Calculated properties

crystal; space group; theory; lowest q = 0 optical phonon frequency ν_opt (minus sign if imaginary) [cm⁻¹]; orientation-averaged linear thermal expansion coefficient αL(300 K) [ppm/°C]; overall Grueneisen parameter (T = 300 K); heat capacity Cp at 300 K [J/(mol K)]; entropy at 298.15 K [J/(mol K)]
PbSiS2Se2; C2; PET-OMAD-S (machine-learned potential); 40.28; 5.984; 0.129; 135.78; 226.50